formula & space group & method & result \\
\hline
NiZnSi & P4/nmm, #129 & r2SCAN & V$_{zz}$ at the Ni nucleus 0.30 ×10²¹ V/m²; EFG asymmetry parameter η at the Ni site 0.00; magnitude of the Ni quadrupole coupling constant 1.19 MHz; highest-frequency Ni NQR line 0.595 MHz; V$_{zz}$ at the Zn nucleus -4.62 ×10²¹ V/m²; EFG asymmetry parameter η at the Zn site 0.00 \\
Sc$_{4}$C$_{3}$P & R-3m, #166 & r2SCAN+SOC & ΔH$_{f}$ -0.65 eV atom⁻¹ \\